Within SOGGA11, Mg3P2 (space group C2/m) is found to have a volume of the conventional unit cell of 616.9 Å³ and a number of formula units Z of 6.
the titanium ruthenium germanide Ti4RuGe (space group P21/m, #11) was studied in r²SCAN, where its conventional cell volume (Z = 2) equals 192.1 Å³.
Within r2SCAN+U, the titanium oxide Ti3O4 (space group Pmmm, #47) is found to have a volume of the unit cell of 75.53 Å³ and a number of atoms in the cell of 7.
Within PW91, InB2AlN4 (space group P3m1, #156) is found to have a cell volume V of 76.38 Å³ and a number of atoms in the cell of 8.